First-principles data

DFT-r2SCAN predicts that fergusonite NdNbO4 has a cell volume V (24 atoms) of 321.8 Å³ and a volume per atom of 13.41 Å³. rVV10 predicts that CdNiCl4 (C2/m, No. 12) has a unit-cell volume of 270.3 Å³ and a number of atoms in the cell of 12. DFT-PBEsol gives Zr2N2O (I4/mmm) a volume of the unit cell of 175.3 Å³ and a number of atoms in the cell of 10. DFT (LDA) gives Po3As2 (R-3m, No. 166) a conventional cell volume (hexagonal axes, Z = 3) of 436.9 Å³. DFT (LDA) gives wurtzite CdSe (P63mc) a unit-cell volume of 110.2 Å³ and a number of formula units Z of 2. PET-OMAD-S (machine-learned potential) predicts that CaPd2GaGe (P4/nmm, No. 129) has a cell volume V (Z = 2) of 183.5 Å³ and a volume per atom of 18.35 Å³. DFT-PBEsol predicts that Lu2AlInO6 (P21/c) has a unit cell volume of 223.4 Å³ and a number of formula units Z of 2. PBEsol+D3(BJ) predicts that Na2TlBiI4Br2 (P1) has a volume of the unit cell of 355.9 Å³ and a number of formula units Z of 1. PET-MAD-S 1.6 (machine-learned potential) predicts that Y2ScGaAlN5 (Cm, No. 8) has a volume of the unit cell (Z = 2) of 237.4 Å³ and a volume per atom of 11.87 Å³. HSE06+D3 predicts that Hg3SiO2F6 (P-3m1, No. 164) has a unit cell volume of 187.4 Å³ and a number of formula units Z of 1. PET-MAD-S 1.6 (machine-learned potential) gives K3BrCl2F6 (C2/m, No. 12) a unit-cell volume (24 atoms) of 528.3 Å³. r²SCAN+rVV10 gives ordered Cs0.5K0.5PdF3 (Fm-3m, No. 225) a conventional cell volume (40 atoms) of 634.8 Å³. DFT-PBEsol predicts that MgAg2SiS4 (I-42m, No. 121) has a unit cell volume (16 atoms) of 337.4 Å³. PET-MAD-S 1.6+D3(BJ) (machine-learned potential) gives SrHfO3 (Cmcm, No. 63) a unit cell volume of 542.0 Å³ and a number of atoms in the cell of 40. DFT-HSE06 predicts that TiIn (P4/mmm, No. 123) has a unit cell volume of 37.70 Å³ and a number of formula units Z of 1. PBE+D3(BJ) predicts that In4Ga4S3Se5 (P3m1) has a unit cell volume of 410.9 Å³, a number of formula units Z of 1 and a volume per atom of 25.68 Å³. r²SCAN+rVV10 gives AlAsO4 (P-62c, No. 190) a volume of the unit cell of 519.1 Å³ and a number of formula units Z of 6. DFT-r2SCAN predicts that PbB2GeO6 (R-3, No. 148) has a unit-cell volume (hexagonal axes, Z = 3) of 331.0 Å³. MACE-MPA-0 (machine-learned potential) predicts that YTaO4 (P-4m2) has a unit cell volume (Z = 1) of 70.06 Å³ and a volume per atom of 11.68 Å³. PET-OMat-S (machine-learned potential) predicts that Fe9Pt2Ge (Cmmm, No. 65) has a cell volume V of 304.9 Å³ and a number of atoms in the cell of 24. PET-OMat-S (machine-learned potential) gives Rb2UBr6 (Fm-3m, No. 225) a unit cell volume (Z = 4) of 1421 Å³ and a volume per atom of 39.46 Å³. PET-OMat-S (machine-learned potential) predicts that NiAs-type VP has a cell volume V of 53.07 Å³ and a number of formula units Z of 2. DFT-r2SCAN predicts that Pb7SnS8 (Fm-3m, No. 225) has a conventional cell volume (64 atoms) of 1690 Å³ and a volume per atom of 26.41 Å³. DFT-PBE predicts that Zn4SiS6 (Cc) (remark: doubtful: the cell isn't fully relaxed) has a volume of the unit cell of 890.7 Å³ and a number of atoms in the cell of 44.